r2SCAN+D4 run on C6H2F4 (space group P21/c) finished: density = 1.85 g/cm³, energy above competing phases = 322 meV/atom
r²SCAN run on amorphous Fe62Co28Zr10 (at.%) (remark: a learned potential made the glass) finished: density = 7.845 g/cm³, formation energy = 0.027 eV/atom
r2SCAN+rVV10 run on amorphous Ge34Te15Se51 (at.%) (remark: a learned potential made the glass) finished: density = 4.55 g/cm³
r²SCAN run on MoFe3Al6Si2 (space group P4/mmm, no. 123), spin polarization neglected finished: density = 5.22 g/cm³, cohesive energy = 4.46 eV/atom, states at Fermi level = 0.392 per eV per atom